Calculated properties

mercury hydride HgH (Fddd, No. 70) / r2SCAN+rVV10 / volume-normalised absorption cross-section of a small spherical particle in water over 400–700 nm 11 μm²/μm³ / volume-normalised absorption cross-section of a small spherical particle in water over 700–1350 nm 2.0 μm²/μm³
intermetallic LaYMg<sub>2</sub> (Fm-3m, No. 225) / DFT-r2SCAN / volume-normalised absorption cross-section of a small spherical particle in water over 400–700 nm 18 μm²/μm³ / volume-normalised absorption cross-section of a small spherical particle in water over 700–1350 nm 5.9 μm²/μm³
intermetallic Sr<sub>2</sub>Au<sub>3</sub>In<sub>6</sub> (P-62m, No. 189) / DFT-r2SCAN / volume-normalised absorption cross-section of a small spherical particle in water over 400–700 nm 16 μm²/μm³ / volume-normalised absorption cross-section of a small spherical particle in water over 700–1350 nm 4.7 μm²/μm³
intermetallic La<sub>3</sub>Cu<sub>3</sub>Ga<sub>8</sub> (Immm, No. 71) / DFT-r2SCAN / volume-normalised absorption cross-section of a small spherical particle in water over 400–700 nm 12 μm²/μm³ / volume-normalised absorption cross-section of a small spherical particle in water over 700–1350 nm 3.4 μm²/μm³
intermetallic HfPt<sub>5</sub>Zn<sub>4</sub> (P4/mmm, No. 123) / DFT-r2SCAN / volume-normalised absorption cross-section of a small spherical particle in water over 400–700 nm 23 μm²/μm³ / volume-normalised absorption cross-section of a small spherical particle in water over 700–1350 nm 4.7 μm²/μm³
intermetallic Mg<sub>6</sub>RhZn (I4/mmm, No. 139) / DFT-r2SCAN / volume-normalised absorption cross-section of a small spherical particle in water over 400–700 nm 12 μm²/μm³ / volume-normalised absorption cross-section of a small spherical particle in water over 700–1350 nm 3.7 μm²/μm³
LaPd2Si (Cmcm) / DFT-r2SCAN / volume-normalised absorption cross-section of a small spherical particle in water over 400–700 nm 18 μm²/μm³ / volume-normalised absorption cross-section of a small spherical particle in water over 700–1350 nm 6.9 μm²/μm³
intermetallic La<sub>3</sub>Mg<sub>2</sub>Ga<sub>4</sub> (C2/m, No. 12) / DFT-r2SCAN / volume-normalised absorption cross-section of a small spherical particle in water over 400–700 nm 15 μm²/μm³ / volume-normalised absorption cross-section of a small spherical particle in water over 700–1350 nm 5.4 μm²/μm³
intermetallic Hf<sub>6</sub>MnZn<sub>5</sub> (Immm, No. 71) / DFT-r2SCAN / volume-normalised absorption cross-section of a small spherical particle in water over 400–700 nm 12 μm²/μm³ / volume-normalised absorption cross-section of a small spherical particle in water over 700–1350 nm 3.4 μm²/μm³
tantalum tungsten silicide TaW<sub>4</sub>Si<sub>10</sub> (I4/mmm, No. 139) / DFT-r2SCAN / volume-normalised absorption cross-section of a small spherical particle in water over 400–700 nm 4.4 μm²/μm³ / volume-normalised absorption cross-section of a small spherical particle in water over 700–1350 nm 3.1 μm²/μm³
V12Rh3Ga (Pmmm) / DFT-r2SCAN / volume-normalised absorption cross-section of a small spherical particle in water over 400–700 nm 11 μm²/μm³ / volume-normalised absorption cross-section of a small spherical particle in water over 700–1350 nm 2.7 μm²/μm³
intermetallic Pt<sub>2</sub>AgIn (P4/mmm, No. 123) / DFT-r2SCAN / volume-normalised absorption cross-section of a small spherical particle in water over 400–700 nm 17 μm²/μm³ / volume-normalised absorption cross-section of a small spherical particle in water over 700–1350 nm 4.3 μm²/μm³
ThReB4 (Cmmm) / DFT-r2SCAN / volume-normalised absorption cross-section of a small spherical particle in water over 400–700 nm 9.3 μm²/μm³ / volume-normalised absorption cross-section of a small spherical particle in water over 700–1350 nm 5.2 μm²/μm³
barium silver indium germanide Ba<sub>2</sub>Ag<sub>4</sub>InGe<sub>3</sub> (P-4m2, No. 115) / DFT-r2SCAN / volume-normalised absorption cross-section of a small spherical particle in water over 400–700 nm 27 μm²/μm³ / volume-normalised absorption cross-section of a small spherical particle in water over 700–1350 nm 6.6 μm²/μm³
intermetallic Y<sub>2</sub>AuGa (P2<sub>1</sub>/m, No. 11) / DFT-r2SCAN / volume-normalised absorption cross-section of a small spherical particle in water over 400–700 nm 27 μm²/μm³ / volume-normalised absorption cross-section of a small spherical particle in water over 700–1350 nm 6.1 μm²/μm³
praseodymium cobalt germanide PrCoGe<sub>3</sub> (I4mm, No. 107) / DFT-r2SCAN / volume-normalised absorption cross-section of a small spherical particle in water over 400–700 nm 12 μm²/μm³ / volume-normalised absorption cross-section of a small spherical particle in water over 700–1350 nm 3.4 μm²/μm³
intermetallic Pd<sub>8</sub>GaSn<sub>2</sub> (Immm, No. 71) / DFT-r2SCAN / volume-normalised absorption cross-section of a small spherical particle in water over 400–700 nm 23 μm²/μm³ / volume-normalised absorption cross-section of a small spherical particle in water over 700–1350 nm 5.4 μm²/μm³
intermetallic Pd<sub>6</sub>Ag<sub>5</sub>Bi (Immm, No. 71) / DFT-r2SCAN / volume-normalised absorption cross-section of a small spherical particle in water over 400–700 nm 22 μm²/μm³ / volume-normalised absorption cross-section of a small spherical particle in water over 700–1350 nm 4.9 μm²/μm³
Mg8PdGa2 (C2/m) / DFT-r2SCAN / volume-normalised absorption cross-section of a small spherical particle in water over 400–700 nm 9.4 μm²/μm³ / volume-normalised absorption cross-section of a small spherical particle in water over 700–1350 nm 3.0 μm²/μm³
calcium lanthanum phosphide CaLa<sub>2</sub>P<sub>2</sub> (P4/mbm, No. 127) / r2SCAN+rVV10 / volume-normalised absorption cross-section of a small spherical particle in water over 400–700 nm 11 μm²/μm³ / volume-normalised absorption cross-section of a small spherical particle in water over 700–1350 nm 6.6 μm²/μm³
iridium palladium germanide Ir<sub>3</sub>PdGe<sub>4</sub> (Pm, No. 6) / DFT-r2SCAN / volume-normalised absorption cross-section of a small spherical particle in water over 400–700 nm 10 μm²/μm³ / volume-normalised absorption cross-section of a small spherical particle in water over 700–1350 nm 5.1 μm²/μm³
Y<sub>8</sub>As<sub>4</sub>P<sub>3</sub>S (R-3m, No. 166) / DFT-r2SCAN / volume-normalised absorption cross-section of a small spherical particle in water over 400–700 nm 11 μm²/μm³ / volume-normalised absorption cross-section of a small spherical particle in water over 700–1350 nm 2.6 μm²/μm³
intermetallic V<sub>2</sub>Fe<sub>2</sub>Au (P4/mbm, No. 127) / DFT-r2SCAN / volume-normalised absorption cross-section of a small spherical particle in water over 400–700 nm 12 μm²/μm³ / volume-normalised absorption cross-section of a small spherical particle in water over 700–1350 nm 4.1 μm²/μm³
intermetallic Cu<sub>2</sub>AuGa (I-4m2, No. 119) / DFT-r2SCAN / volume-normalised absorption cross-section of a small spherical particle in water over 400–700 nm 22 μm²/μm³ / volume-normalised absorption cross-section of a small spherical particle in water over 700–1350 nm 2.3 μm²/μm³
MgGeP (R-3m, No. 166) / DFT-r2SCAN / volume-normalised absorption cross-section of a small spherical particle in water over 400–700 nm 5.2 μm²/μm³ / volume-normalised absorption cross-section of a small spherical particle in water over 700–1350 nm 5.9 μm²/μm³
intermetallic RhAg<sub>2</sub>Zn<sub>5</sub> (I4/mmm, No. 139) / DFT-r2SCAN / volume-normalised absorption cross-section of a small spherical particle in water over 400–700 nm 20 μm²/μm³ / volume-normalised absorption cross-section of a small spherical particle in water over 700–1350 nm 3.9 μm²/μm³
tantalum niobium boride TaNb<sub>2</sub>B<sub>2</sub> (P4/mbm, No. 127) / DFT-r2SCAN / volume-normalised absorption cross-section of a small spherical particle in water over 400–700 nm 12 μm²/μm³ / volume-normalised absorption cross-section of a small spherical particle in water over 700–1350 nm 4.6 μm²/μm³
zirconium copper arsenide Zr<sub>2</sub>CuAs<sub>3</sub> (P-4m2, No. 115) / DFT-r2SCAN / volume-normalised absorption cross-section of a small spherical particle in water over 400–700 nm 14 μm²/μm³ / volume-normalised absorption cross-section of a small spherical particle in water over 700–1350 nm 5.4 μm²/μm³
Ac2AgO4 (I4/mmm) / DFT-r2SCAN / volume-normalised absorption cross-section of a small spherical particle in water over 400–700 nm 4.7 μm²/μm³ / volume-normalised absorption cross-section of a small spherical particle in water over 700–1350 nm 26 μm²/μm³
YMgInSn (Pmmm) / DFT-r2SCAN / volume-normalised absorption cross-section of a small spherical particle in water over 400–700 nm 16 μm²/μm³ / volume-normalised absorption cross-section of a small spherical particle in water over 700–1350 nm 4.9 μm²/μm³
BiYb<sub>2</sub>BaNa<sub>3</sub>Sb<sub>2</sub> (Amm2, No. 38) / r2SCAN+rVV10 / volume-normalised absorption cross-section of a small spherical particle in water over 400–700 nm 7.7 μm²/μm³ / volume-normalised absorption cross-section of a small spherical particle in water over 700–1350 nm 2.0 μm²/μm³
LaYPd4In2 (P-6m2) / DFT-r2SCAN / volume-normalised absorption cross-section of a small spherical particle in water over 400–700 nm 26 μm²/μm³ / volume-normalised absorption cross-section of a small spherical particle in water over 700–1350 nm 5.2 μm²/μm³